Calculated properties

With a model fitted to full electron-phonon transport (PBEsol, on bands fitted to HSE06's), we obtain for CaAl2P2 in #194 a peak directionally averaged thermoelectric power factor for holes, predicted by a model fit to full matrix elements of 8.3 μW/(cm K²) and an optimal orientation-averaged n-type S²σ from a model fitted to full e-ph matrix elements of 23 μW/(cm K²).